| Formula | Symmetry | Case | Method | Remark | Lowest stable charge [e] |
|---|---|---|---|---|---|
| wurtzite BeO | P63mc | F on O's site next to F on O's site | HSE06 | F_O–F_O(-4) may not be converged; the host may rearrange around F_O–F_O(-4); shallow levels aren't counted | -4 |
| β-Si3N4 | P63/m | C on Si's site next to Mg on Si's site | HSE06 | some electrons of C_Si–Mg_Si(-4) may be the host's own; C_Si–Mg_Si(-4) may not be converged; shallow levels aren't counted | -4 |
| HfZrO4 | Pc | La on Hf's site, an ordered alloy | HSE06 | shallow levels aren't counted | -1 |
| MgO | Fm-3m | vacancy of Mg next to a vacancy of Mg | HSE06 | v_Mg–v_Mg(-4) may not be converged; shallow levels aren't counted | -4 |
| monoclinic ZrO2 | P2_1/c | C-Cl pair (C_O–Cl_O) | HSE06 | a level of C_O–Cl_O may be missing; shallow levels aren't counted | -2 |
| sapphire (Al2O3) | - | C-O pair (C_Al–O_i) | HSE06 | C_Al–O_i(-7) is lower with its parts further apart; the host may rearrange around C_Al–O_i(-7); some electrons of C_Al–O_i(-7) may be the host's own; C_Al–O_i(-7) may not be converged; shallow levels aren't counted | -7 |